DFT results

We ran r²SCAN on ErMn4Al8 (space group I4/mmm) and found that its E_hull is 0.0 meV/atom, its density of states at the Fermi level is 0.28 per eV per atom, its bare Sommerfeld coefficient is 8.7 mJ/(mol K²), its density ρ is 5.02 g cm⁻³ and its net moment of the non-4f electrons is 0.00 μB per formula unit. When Nb9Te2S3 (space group P2_1/m) is calculated with r²SCAN, the E_hull is 2 meV/atom, the cohesive energy per atom is 5.76 eV/atom, the density of states at the Fermi level is 0.49 per eV per atom, the bare Sommerfeld coefficient is 16.0 mJ/(mol K²), the density ρ is 7.33 g cm⁻³ and the spin-orbit-corrected formation energy per atom is -0.662 eV/atom.